{"formula": "Rb5PF2", "sg": "P4/mmm", "xc": "PBE+D3(BJ)", "cell volume V [Å³]": 276.5, "number of atoms in the cell": 8}
{"formula": "In3AlPAs3", "sg": "Pm", "xc": "PBE", "cell volume V [Å³]": 218.9, "number of formula units Z": 1}
{"formula": "BaPbTi2O6", "sg": "P4/mmm", "xc": "PBEsol", "cell volume V [Å³]": 122.9, "number of formula units Z": 1, "volume per atom [Å³]": 12.29}
{"formula": "GaP3N6", "sg": "P21/c", "xc": "r2SCAN+rVV10", "cell volume V [Å³]": 432.4, "number of atoms in the cell": 40}